Calculated properties

η-carbide Nb4Ni2C
functional: r2SCAN
average QTAIM atomic volume of Nb: 14.7 Å^3
average QTAIM atomic volume of Ni: 14.6 Å^3
average QTAIM atomic volume of C: 11.2 Å^3

Sn2GeSi5 in P3m1
functional: OFR2
atomic volume: 23.6 Å³/atom